Crystal  Space group  Functional  Remark  Result
CoThGeN  P4/nmm, no. 129  r²SCAN  -  heat of formation -1.03 eV/atom
NiLa2Ba2As4  Pmmn, no. 59  r²SCAN  the magnetic order is undecided  maximum on-site magnetic moment 0.28 μ_B; saturation magnetization 0.02 T; magnitude of the spin polarisation of the Fermi-level density of states 29 %